* Al2AsPO8 (P222): PBE+D3(BJ) unit-cell volume 175.6 Å³, number of atoms in the cell 12, volume per atom 14.63 Å³
* ReNiPdSe6 (P312, no. 149): r2SCAN+rVV10 unit-cell volume (9 atoms) 177.3 Å³
* cubic barium zirconate: HSE06 unit-cell volume (Z = 1) 73.70 Å³
* BaLa3Pd (Pm-3m, no. 221): WC unit-cell volume 194.3 Å³, number of atoms in the cell 5
* C26H8F2N4S4 (P-1): r2SCAN+rVV10 unit-cell volume 512.6 Å³, number of formula units Z 1
* SrAuZn2Si (Fmm2): vdW-DF unit-cell volume (Z = 4) 427.4 Å³, volume per atom 21.37 Å³
* Mn2P (dimanganese phosphide) (P63/mmc, no. 194): r²SCAN unit-cell volume 67.44 Å³, number of formula units Z 2
* Ti2N2Se (P-3m1, no. 164): HSE06 unit-cell volume (5 atoms) 63.17 Å³
* SrSc2O4 (Cmcm): HSE06 unit-cell volume (28 atoms) 351.1 Å³
* Pd5TlP (P4/mmm, no. 123): r²SCAN unit-cell volume 111.2 Å³, number of atoms in the cell 7
* CdZnSn2As4 (I-4, no. 82): r2SCAN+rVV10 unit-cell volume 422.9 Å³, number of formula units Z 2
* Sc2AlAs3 (P-6m2, no. 187): LDA unit-cell volume 115.6 Å³, number of formula units Z 1, volume per atom 19.26 Å³